First-principles data

At the DFT (PBEsol) level, CsVAsPS7 (P1) (remark: another spin order may be lower) shows a net moment of 2.00 μB per formula unit.